First-principles data

[r2SCAN+rVV10] Sr2ZnI6 (P-1): cell volume = 737.1 Å³, number of atoms in the cell = 18